Computed values

1. Cd2SeS (P-4m2, #115), nitrogen at the sulfur position: r2SCAN+rVV10 with HSE06 band edges number of unpaired electrons in the +2 charge state 1, number of unpaired electrons in the +1 charge state 0.00, number of unpaired electrons in the 0 charge state 1, number of unpaired electrons in the -1 charge state 0.00
2. ordered inverse spinel Zn2TiO4, oxygen self-interstitial: r2SCAN with HSE06 band edges number of unpaired electrons in the +2 charge state 2, number of unpaired electrons in the +1 charge state 1, number of unpaired electrons in the 0 charge state 0.00, number of unpaired electrons in the -1 charge state 1, number of unpaired electrons in the -2 charge state 0.00